First-principles data

Task: estimate the DFT-HSE06 result for a W atom occupying a Ta lattice site in wolframite-type ScTaO4.
Answer: free-to-bound emission linewidth at room temperature (hole capture in charge state 0) 0.76 eV

Q: What does DFT-PBEsol give for Mn3Si (space group Pm-3n, #223)?
A: The bulk modulus B0 is 243 GPa.